K5AtO6 (C2/m) | r²SCAN | mean atomic volume: 17.9 Å³ per atom
Ti2VMn5B2 (No. 127) | r²SCAN | ρ × λ (worst axis): 40.2 ×10⁻¹⁶ Ω m² | transport spin polarization: -6 %
a-B10Fe63Pt15Si12 | r²SCAN (remark: a learned potential made the glass; this method failed its lab check) | κL(300 K): 0.59 W/(m·K)
Pb2Sn2HgS5 (Cm) | TASK (remark: doubtful) | harmonic average of the effective mass of holes over crystal directions: 0.462 m0